Zn$_{2}$SeS in R3m, fluorine incorporated on the selenium sublattice (F$_{Se}$); DD-RSH-CAM; E(+/−) - E$_{VBM}$: 2.57 eV; E$_{CBM}$ - E(+/−): 0.66 eV
calcium aluminum oxide (Ca$_{11}$Al$_{14}$O$_{32}$) in C2; r2SCAN; nonlinear optical Miller delta δ$_{M}$: 0.062 pm/V
barium platinum sulfide (BaPt$_{2}$S$_{3}$) in P4$_{1}$2$_{1}$2, p-type conduction; HSE06 + spin-orbit coupling; Seebeck coefficient at 900 K and a carrier concentration of 1e+18 cm⁻³: 732 μV/K; Seebeck coefficient at 900 K and a carrier concentration of 1e+19 cm⁻³: 534 μV/K; Seebeck coefficient at 900 K and a carrier concentration of 1e+20 cm⁻³: 341 μV/K; Seebeck coefficient at 900 K and a carrier concentration of 1e+21 cm⁻³: 171 μV/K
BeGeAsP in I2$_{1}$2$_{1}$2$_{1}$; r2SCAN; average total dielectric constant (electronic + ionic): 11.5; average polar optical phonon energy ħω_po: 43 meV; ⟨ħω_ph⟩: 37 meV
Sc$_{4}$MgZnGa$_{2}$ intermetallic in R-3m; r2SCAN; DOS at E$_{F}$: 0.65 per eV per atom
Sb2Se2Te in R-3m, -3% uniaxial strain along [11-20]; HSE12s+SOC; calculated VBM–CBM gap: 0.41 eV
magnesium cobalt phosphide (MgCo$_{2}$P) in Pnma; r2SCAN; mean Mg Bader volume: 5.3 Å^3; mean Co Bader volume: 14.1 Å^3; mean P Bader volume: 16.4 Å^3
indium silicide (In$_{3}$Si$_{23}$) in Pm-3n; r2SCAN (remark: has imaginary modes; without LO-TO splitting); maximum zone-center phonon frequency (no LO-TO splitting): 477 cm-1
thallium manganese fluoride (Tl$_{2}$MnF$_{6}$) in Fm-3m; HSE06; size of the largest magnetic moment inside any manganese atomic sphere: 2.52 μ_B
amorphous (SiO$_{2}$)$_{0.795}$(Y$_{2}$O$_{3}$)$_{0.139}$(P$_{2}$O$_{5}$)$_{0.066}$; r2SCAN+rVV10 (remark: a learned potential made the glass); density ρ: 2.91 g/cm³
yttrium selenide (YSe$_{5}$) in Cmcm; r2SCAN+rVV10; ΔH$_{f}$: -0.74 eV/atom
SrMnSn in P4/nmm; r2SCAN; shear modulus G: 30.3 GPa; tensile modulus: 73.5 GPa; Poisson's ratio: 0.21; density ρ: 5.15 g/cm³; hydrostatic bulk modulus: 42.4 GPa; universal elastic anisotropy index: 0.29
Zr$_{3}$GeO$_{8}$(001)/BAs(110) junction; r2SCAN+rVV10 with HSE06 band edges; valence-band edge of Zr$_{3}$GeO$_{8}$ above that of BAs: -3.98 eV; conduction-band edge of Zr$_{3}$GeO$_{8}$ above that of BAs: -0.0238 eV
potassium calcium plutonium oxide (K$_{4}$CaPu$_{3}$O$_{8}$) in R-3m; r2SCAN+U; absolute local spin moment on Pu including SOC: 3.99 μ_B; total spin magnetization with SOC: 13.55 μB per formula unit
NaNd(SeO$_{4}$)$_{2}$ in I-4m2; r2SCAN; conduction-band density-of-states effective mass: 0.55 m₀; N$_{C}$ (300 K): 1e+19 per cm³; E$_{CB2}$ − E$_{CB1}$: 1.40 eV; hole eff. mass: 4.7 m₀; valence band DOS mass: 6.1 m₀; 300 K effective density of valence-band states N$_{V}$: 3.8e+20 per cm³
cobalt uranium selenide (CoUSe$_{3}$) in Pnma; r2SCAN; ρλ product along the least favorable axis: 141 ×10⁻¹⁶ Ω m²; degree of transport spin polarisation: 100 %
ZnRh₅La₂B₂ in P4/mbm, tetragonal; r2SCAN; EFG tensor eigenvalue V$_{zz}$ for La: 30.2 ×10²¹ V/m²; asymmetry parameter η of the La EFG tensor: 0.31; absolute value of the nuclear quadrupole coupling constant of lanthanum: 150 MHz; highest pure quadrupole resonance frequency of lanthanum: 31.9 MHz; EFG tensor eigenvalue V$_{zz}$ for Zn: 2.20 ×10²¹ V/m²; asymmetry parameter η of the Zn EFG tensor: 0.00
ZnBeAlSi$_{2}$BN$_{6}$ in P1; r2SCAN; ΔH$_{f}$: -1.19 eV/atom
HfAg$_{4}$ intermetallic in I4/mmm; r2SCAN; density ρ: 11.18 g/cm³; nearest-neighbor distance averaged over all atoms: 2.867 Å; average distance from Ag to its 10 nearest neighbors: 2.896 Å
titanium tin platinum selenide (TiSnPtSe$_{6}$) in R3; r2SCAN+D3(BJ); density ρ: 6.493 g/cm³; nearest-neighbor distance averaged over all atoms: 2.542 Å; unit cell dimension a: 6.401 Å; unit cell dimension c: 18.07 Å; ⟨d$_{NN}$⟩ (Se site, 3-fold coordination): 2.601 Å
Ti$_{2}$PtAl$_{5}$ intermetallic in Cmmm; optB88-vdW; ΔH$_{f}$: -0.65 eV/atom
lanthanum scandium antimonide (La$_{4}$ScSb$_{5}$) in I4/mmm; r2SCAN+rVV10; lightness in the CIE L*a*b* color space: 68; color coordinate a*: 0.00; CIELAB b*: 1; chroma in the CIE L*a*b* colour space: 1
SrBi$_{2}$O$_{4}$(100)/Cu$_{3}$TaS$_{4}$(110) stack; r2SCAN+rVV10; interfacial work of separation: 0.507 J m-2; minimum interfacial distance: 1.96 Å; interface dipole: -1.26 eV
CrNi$_{5}$Pt$_{6}$ intermetallic in Immm; r2SCAN; magnetic moment at the Cr site: -2.94 μ_B
iron vanadium oxide (Fe$_{7}$V$_{3}$O$_{16}$) in Cm; r2SCAN+U; ΔH$_{f}$: -1.89 eV/atom
ScCu$_{2}$Ga$_{3}$ intermetallic in Immm; r2SCAN; bare Drude plasma energy: 4.13 eV; minimum unscreened ħω_p over polarizations: 3.27 eV; lowest plasmon energy: 14.54 eV; −ε$_{1}$/ε$_{2}$ at 633 nm: 0.20; solar absorptance at zero transmittance: 36 %; daylight transmittance of a 10 nm film: 16 %
lutetium bismuth oxide (LuBi$_{3}$O$_{6}$) in R-3; r2SCAN; d$_{NN}$(Bi–O): 2.12 Å; d$_{NN}$(Lu–O): 2.22 Å
BiTaO4 in Pnna; HSE06; ε$_{∞}$: 5.00; n: 2.24; refractive index anisotropy (Δn): 0.057; reflectance R (hν < E$_{g}$): 0.146; optical polarizability: 11.4 Å³ per formula unit
amorphous Hf$_{0.7}$Y$_{0.3}$O$_{1.85}$ in contact with GaN; r2SCAN with hybrid band edges (remark: a learned potential made the glass); valence band offset (VBO, barrier for holes): 1.172 eV
La$_{4}$IrAsSe$_{2}$ in P2/m; r2SCAN+rVV10; plasma energy: 2.14 eV; Fermi velocity v$_{F}$ (rms): 2.52 ×10⁵ m/s; product of resistivity and mean free path: 29.6 ×10⁻¹⁶ Ω m²; minimum plasma energy ħω_p: 1.82 eV; maximum plasma frequency: 2.36 eV; resistivity scaling figure of merit ρλ for the best axis: 24.3 ×10⁻¹⁶ Ω m²
FrGeF$_{5}$ in Imma; HSE06; calculated VBM–CBM gap: 7.74 eV
Tl3Ce3ZrSe8 in R-3m; r2SCAN+rVV10; absolute local spin moment on Ce including SOC: 1.00 μ_B; total spin magnetization with SOC: 2.97 μB per formula unit